Q: What does r2SCAN+rVV10 give for AuBa₂PdSb₂ (P-6m2)?
A: The states at the Fermi level is 0.22 per eV per atom.

Task: estimate the r2SCAN with HSE06 band edges result for the O vacancy in O₃SeZn (Pnma) (site 8d at 0.19 0.08 0.37) (remark: further charges may be stable).
Answer: unpaired electrons (charge +2) 0.00, unpaired electrons (charge +1) 1, unpaired electrons (charge 0) 0.00 and unpaired electrons (charge -2) 0.00

Task: estimate the PBEsol+DMFT at 600 K, paramagnetic result for FN₂Ti₂ (I4/mmm).
Answer: mass enhancement by DMFT 1.18, electronic heat capacity coefficient γ by DMFT, per formula unit 6.1 mJ/(mol K²), instantaneous local moment by DMFT 1.328 μB, lasting local moment by DMFT 0.09 μB and paramagnet's gap by DMFT 0.0 eV

Q: What does r²SCAN give for IrRuY₂ (P4/mmm)?
A: The elastic constant (C11) is 203 GPa, the elastic constant (C12) is 97.7 GPa, the elastic constant (C13) is 91.5 GPa, the elastic constant (C33) is 208 GPa, the elastic constant (C44) is 53.7 GPa and the elastic constant (C66) is 68.4 GPa.

Q: What does r2SCAN+rVV10 give for Sr6Ge2ON (Fm-3m)?
A: The states at the Fermi level per eV per atom of its element (Sr 4d) is 0.33, the states at the Fermi level per eV per atom of its element (Ge 4s) is 0.005, the states at the Fermi level per eV per atom of its element (Ge 4p) is 1.56, the states at the Fermi level per eV per atom of its element (O 2p) is 0.017 and the states at the Fermi level per eV per atom of its element (N 2p) is 0.054.

Q: What does r²SCAN give for RhSc₃ (Immm)?
A: The states at the Fermi level is 0.85 per eV per atom.

Q: What does r²SCAN give for AlB2-type B₂Nb (-0.8% biaxial strain in the (10-10) plane)?
A: The lattice constant c is 3.295 Å, the density is 6.949 g/cm³, the mean distance to the nearest neighbour is 1.997 Å, the shortest distance from Nb to its first shell of neighbours is 2.428 Å, the longest distance from Nb to its first shell of neighbours is 2.439 Å and the strain normal to the (10-10) plane is 0.421 %.
As measured, unstrained B2Nb (C32, P6/mmm) has a = 3.107, c = 3.282 Å. As measured, unstrained B2Nb (hexagonal, P6/mmm) has a density of 6.97 g/cm³.

Task: estimate the r2SCAN+rVV10 result for Zn2InSb2 (I4/mmm).
Answer: electrons per atom (filled shells, Zn 3d) 10, band centre from the Fermi level (filled shells, Zn 3d) -7.60 eV, electrons per atom (filled shells, In 5s) 1.7, band centre from the Fermi level (filled shells, In 5s) -4.05 eV, electrons per atom (filled shells, In 5p) 1.3 and electrons per atom (filled shells, Sb 5s) 1.8